First-principles data

According to r2SCAN+U+rVV10, In2Co15Ag15Sb2O38 in No. 143 has a magnetic moment per formula unit of 0.00 μB.